Compound & Space group & Theory & Result \\
\hline
Sn8PbGe & P4/m & DFT-HSE06 & cell volume V 268.2 Å³; number of atoms in the cell 10 \\
Ca$_2$ZnSeO$_6$ & R-3 & MACE-MPA-0 (machine-learned potential) & cell volume V (hexagonal axes, Z = 3) 344.7 Å³; volume per atom 11.49 Å³ \\
Sc$_3$Pd$_2$Zn$_3$ & P-62m & PET-OMAD-S (machine-learned potential) & cell volume V (8 atoms) 140.3 Å³ \\
GaS & R-3m & PET-OMat-S+D3(BJ) (machine-learned potential) & cell volume V (hexagonal axes) 257.5 Å³; number of atoms in the cell 12; volume per atom 21.46 Å³ \\
Na$_5$LiTePo$_2$ & Imm2 & PET-MAD-S 1.6 (machine-learned potential) & cell volume V 576.0 Å³; number of atoms in the cell 18 \\
Cu$_2$ZnGa$_2$Se$_4$S & Cm & DFT-r2SCAN & cell volume V (20 atoms) 427.1 Å³ \\
BaAu$_3$Si & P4/nmm & DFT-r2SCAN & cell volume V 227.8 Å³; number of atoms in the cell 10 \\
Cu$_3$AlNi$_2$ & P3m1 & DFT-PBEsol & cell volume V (Z = 1) 68.87 Å³ \\
NiRu$_2$Pt$_2$ & I4/mmm & DFT-r2SCAN & cell volume V (10 atoms) 137.0 Å³ \\
Sc4PdAu2Ga & R-3m & DFT-PBEsol & cell volume V (hexagonal axes) 442.2 Å³; number of formula units Z 3 \\
Hf2Zr2CN2 & R3m & DFT-PBE & cell volume V (hexagonal axes, 21 atoms) 291.3 Å³ \\
TaNb$_2$C$_3$ & Immm & SevenNet-l3i5 (machine-learned potential) & cell volume V (12 atoms) 136.5 Å³; volume per atom 11.37 Å³ \\
Sr$_4$Sb$_2$O$_9$ & P2$_1$/c & DFT-r2SCAN & cell volume V (Z = 4) 861.0 Å³ \\
ScV4Ru5 & P4/mmm & MACE-MPA-0 (machine-learned potential) & cell volume V (10 atoms) 142.0 Å³; volume per atom 14.20 Å³ \\
MgNiSi$_2$ & P2$_1$/m & DFT-r2SCAN & cell volume V 117.9 Å³; number of atoms in the cell 8; volume per atom 14.74 Å³ \\
Ta$_2$Rh$_2$GaAl & P-6m2 & rev-vdW-DF2 & cell volume V (6 atoms) 91.64 Å³ \\
In$_4$AlN$_5$ & I-4m2 & MACE-MPA-0+D3(BJ) (machine-learned potential) & cell volume V 290.1 Å³; number of formula units Z 2 \\
vacancy-ordered double perovskite cesium hexachlorotellurate & Fm-3m & PET-OMAD-S (machine-learned potential) & cell volume V 1137 Å³; number of atoms in the cell 36 \\
manganic phosphate & C2/c & r²SCAN+U+rVV10 & cell volume V (Z = 4) 259.4 Å³; volume per atom 10.81 Å³ \\
niobium arsenide & Pnma & PET-OMAD-S (machine-learned potential) & cell volume V (Z = 4) 139.9 Å³ \\
Cs$_2$CuVTe$_4$ & Fddd & DFT-PBE & cell volume V (64 atoms) 2564 Å³ \\
CdTaVO$_6$ & P-1 & DFT-PBEsol & cell volume V (18 atoms) 225.5 Å³ \\
CoNiSi$_4$ & C2/m & MACE-MPA-0 (machine-learned potential) & cell volume V (Z = 4) 315.4 Å³ \\
Ge2Te & R-3m & r²SCAN+rVV10 & cell volume V (hexagonal axes, 36 atoms) 936.7 Å³ \\
BaCaF$_4$ & R-3m & DFT-PBEsol & cell volume V (hexagonal axes) 295.0 Å³; number of atoms in the cell 18 \\
ZrTiAg$_8$ & C2/m & DFT (LDA) & cell volume V 327.6 Å³; number of atoms in the cell 20 \\
Cu$_6$SbVTe$_8$ & P-4m2 & MACE-MPA-0 (machine-learned potential) & cell volume V 413.5 Å³; number of atoms in the cell 16; volume per atom 25.85 Å³ \\
Li$_2$Mo(PO$_4$)$_2$ & Cc & r²SCAN+U & cell volume V 670.3 Å³; number of formula units Z 4 \\
Ba2AgBi2 & C2/m & r²SCAN+rVV10 & cell volume V 729.2 Å³; number of formula units Z 4 \\
Nb$_2$CBi & P-3m1 & DFT-r2SCAN & cell volume V (Z = 2) 145.8 Å³ \\
NaAsTe2 & R3m & TPSS & cell volume V (hexagonal axes) 353.0 Å³; number of formula units Z 3 \\
Cs₃KRb₂O₆ & Imm2 & SevenNet-l3i5 (machine-learned potential) & cell volume V (Z = 2) 605.7 Å³ \\